compound, space group, system, functional, remark, result
ScVO8Se2, "P2_1/c, no. 14", vanadium on the scandium site, r2SCAN with HSE06 band edges, -, double donor level (+/2+) above E_v 0.94 eV; double donor level (+/2+) below E_c 3.02 eV; donor level (0/+) above E_v 1.83 eV; donor level (0/+) below E_c 2.12 eV; acceptor level (-/0) above E_v 3.07 eV; acceptor level (-/0) below E_c 0.88 eV
Cd3Te2Se, "Cc, no. 9", fluorine incorporated on the selenium sublattice (F(Se)), DFT-HSE06, -, donor level (0/+) above E_v 1.46 eV; donor level (0/+) below E_c 0.01 eV
Hg6Si2O7, C2/m, "Cl on O's site, site 8j at 0.19 0.18 0.26", r2SCAN with HSE06 band edges, -, transition level (-/+) above E_v 1.79 eV; transition level (-/+) below E_c 0.57 eV
wurtzite-stannite HgCu2GeS4, "Pmn2_1, no. 31", interstitial hydrogen (H(i)), DFT-HSE06, further charges may be stable, transition level (-/+) above E_v 1.09 eV; transition level (-/+) below E_c 0.10 eV
Bi2Ba2O7, "Imma, no. 74", interstitial hydrogen (H(i)), DFT-HSE06, -, donor level (0/+) above E_v 1.42 eV; donor level (0/+) below E_c 0.01 eV
ceria (CeO2), "Fm-3m, no. 225", interstitial chromium (Cr(i)), DD-RSH-CAM, -, transition level (4+/5+) above E_v 0.25 eV; transition level (4+/5+) below E_c 4.69 eV; transition level (3+/4+) above E_v 1.36 eV; transition level (3+/4+) below E_c 3.59 eV; triple donor level (2+/3+) above E_v 4.26 eV; triple donor level (2+/3+) below E_c 0.69 eV
yttrium orthoaluminate, "Pnma, no. 62", aluminum on the yttrium site (Al(Y)), DFT-HSE06, further charges may be stable, transition level (0/2+) above E_v 0.85 eV; transition level (0/2+) below E_c 6.58 eV; transition level (2-/0) above E_v 6.11 eV; transition level (2-/0) below E_c 1.32 eV
Ag2NO3Br, "Pnma, no. 62", "fluorine incorporated on the oxygen sublattice (F(O)), 4c (0.29, 0.25, 0.71)", DFT-HSE06, "further charges may be stable; By its imaginary polar vibration the perfect crystal would distort at 0 K, and these numbers are for the undistorted form", transition level (-/+) above E_v 0.72 eV; transition level (-/+) below E_c 2.40 eV
SiS2-type beryllium iodide, -, lithium incorporated on the beryllium sublattice (Li(Be)), DFT-HSE06, further charges may be stable, acceptor level (-/0) above E_v 0.62 eV; acceptor level (-/0) below E_c 4.16 eV
Ga3CuAs2Se2, "P-4m2, no. 115", arsenic monovacancy (V(As)), r2SCAN with HSE06 band edges, further charges may be stable, transition level (-/+) above E_v 0.40 eV; transition level (-/+) below E_c 0.57 eV
Te2SeO7, "Pmn2_1, no. 31", native oxygen interstitial (O(i)), r2SCAN+rVV10 with HSE06 band edges, further charges may be stable, transition level (2-/0) above E_v 1.63 eV; transition level (2-/0) below E_c 2.92 eV
SnBiSbO6, "P312, no. 149", nitrogen incorporated on the oxygen sublattice (N(O)), DFT-HSE06, -, acceptor level (-/0) above E_v 1.16 eV; acceptor level (-/0) below E_c 2.28 eV
TmPtSb, F-43m, Se on Sb's site, r2SCAN with HSE06 band edges, 4f levels left out, donor level (0/+) above E_v 0.61 eV; donor level (0/+) below E_c 0.00 eV
ScCuSrSe3, "P2_1/m, no. 11", interstitial hydrogen (H(i)), r2SCAN with HSE06 band edges, -, transition level (-/+) above E_v 0.93 eV; transition level (-/+) below E_c 0.37 eV
Bi2AgSe3Cl, "P2_1/m, no. 11", strontium incorporated on the silver sublattice (Sr(Ag)), DFT-HSE06, -, donor level (0/+) above E_v 1.10 eV; donor level (0/+) below E_c 0.00 eV
Zn3P2S8, "P-4n2, no. 118", "iron incorporated on the zinc sublattice (Fe(Zn)), 4h site at (0, 0.5, 0.02)", DFT-HSE06, -, donor level (0/+) above E_v 0.30 eV; donor level (0/+) below E_c 3.15 eV; acceptor level (-/0) above E_v 2.82 eV; acceptor level (-/0) below E_c 0.64 eV; transition level (3-/-) above E_v 3.45 eV; transition level (3-/-) below E_c 0.00 eV
HfScCuS4, "Imma, no. 74", "sulfur monovacancy (V(S)), crystallographic site 8i, (x, y, z) = (0.24, 0.25, 0.01)", r2SCAN with HSE06 band edges, further charges may be stable, double donor level (+/2+) above E_v 0.87 eV; double donor level (+/2+) below E_c 0.03 eV; donor level (0/+) above E_v 0.89 eV; donor level (0/+) below E_c 0.01 eV
ordered AgInSe0.5S1.5, "C2, no. 5", selenium monovacancy (V(Se)), r2SCAN+rVV10 with HSE06 band edges, further charges may be stable, transition level (0/2+) above E_v 0.26 eV; transition level (0/2+) below E_c 1.08 eV; acceptor level (-/0) above E_v 1.28 eV; acceptor level (-/0) below E_c 0.07 eV
baddeleyite-type hafnium oxide, -, lutetium–niobium defect pair (Lu(Hf)–Nb(Hf)), DFT-r2SCAN, -, acceptor level (-/0) above E_v 3.40 eV; double acceptor level (2-/-) above E_v 4.00 eV
geikielite (magnesium titanate), "R-3, no. 148", lithium incorporated on the magnesium sublattice (Li(Mg)), r2SCAN with HSE06 band edges, -, acceptor level (-/0) above E_v 0.98 eV; acceptor level (-/0) below E_c 4.33 eV
NaSmSe2, R-3m, Sm vacancy, DFT-HSE06, further charges may be stable; 4f levels left out, transition level (+/3+) above E_v 0.40 eV; transition level (+/3+) below E_c 2.14 eV; transition level (-/+) above E_v 0.93 eV; transition level (-/+) below E_c 1.61 eV; transition level (3-/-) above E_v 1.09 eV; transition level (3-/-) below E_c 1.45 eV
Sr6CaHfB6O18, "R-3, no. 148", "nitrogen incorporated on the oxygen sublattice (N(O)), crystallographic site 18f, atomic coordinates (0.04, 0.16, 0.38)", DFT-HSE06, -, donor level (0/+) above E_v 0.77 eV; donor level (0/+) below E_c 5.69 eV; acceptor level (-/0) above E_v 2.28 eV; acceptor level (-/0) below E_c 4.19 eV
SnCsSe3, "P-1, no. 2", interstitial hydrogen (H(i)), r2SCAN+rVV10 with HSE06 band edges, -, donor level (0/+) above E_v 1.81 eV; donor level (0/+) below E_c 0.08 eV
Pb2NbO8Se2Cl, "P2_1, no. 4", "niobium on the lead site (Nb(Pb)), site 2a: 0.31 0.45 0.52", r2SCAN with HSE06 band edges, further charges may be stable, double donor level (+/2+) above E_v 2.62 eV
pyrite-type tin dioxide, "Pa-3, no. 205", tin monovacancy (V(Sn)), DFT-HSE06, further charges may be stable, transition level (3+/4+) above E_v 1.14 eV; transition level (3+/4+) below E_c 1.42 eV; triple donor level (2+/3+) above E_v 1.25 eV; triple donor level (2+/3+) below E_c 1.32 eV; transition level (0/2+) above E_v 1.78 eV; transition level (0/2+) below E_c 0.79 eV
ordered Mg0.75Hg0.25Se, "P-43m, no. 215", magnesium monovacancy (V(Mg)), DFT-HSE06, -, transition level (2-/0) above E_v 1.30 eV; transition level (2-/0) below E_c 1.03 eV
15R-silicon carbide, -, interstitial hydrogen (H(i)), DFT-HSE06, -, transition level (-/+) above E_v 1.79 eV; transition level (-/+) below E_c 1.06 eV
La4Si2O7Se3, "I4_1/amd, no. 141", selenium on the silicon site (Se(Si)), r2SCAN with HSE06 band edges, -, transition level (2-/0) above E_v 1.16 eV; transition level (2-/0) below E_c 2.17 eV; transition level (4-/2-) above E_v 1.94 eV; transition level (4-/2-) below E_c 1.40 eV
Al2BaTe4, "P4/nbm, no. 125", tellurium monovacancy (V(Te)), DD-RSH-CAM, further charges may be stable, transition level (0/2+) above E_v 1.11 eV; transition level (0/2+) below E_c 1.49 eV
ZnGa3ON3, P1, "C on N's site, site 1a at 0.49 0.5 0.19", r2SCAN with HSE06 band edges, -, acceptor level (-/0) above E_v 1.00 eV; acceptor level (-/0) below E_c 1.61 eV
ordered ZnSe0.8S0.2, "R3m, no. 160", "sulfur on the zinc site (S(Zn)), site 3a: 0 0 0.6", r2SCAN with HSE06 band edges, -, double donor level (+/2+) above E_v 0.04 eV; double donor level (+/2+) below E_c 2.42 eV; donor level (0/+) above E_v 0.43 eV; donor level (0/+) below E_c 2.03 eV; acceptor level (-/0) above E_v 1.71 eV; acceptor level (-/0) below E_c 0.74 eV
Cd3TeS2, "Fdd2, no. 43", native sulfur interstitial (S(i)), r2SCAN+rVV10 with HSE06 band edges, -, donor level (0/+) above E_v 0.20 eV; donor level (0/+) below E_c 1.47 eV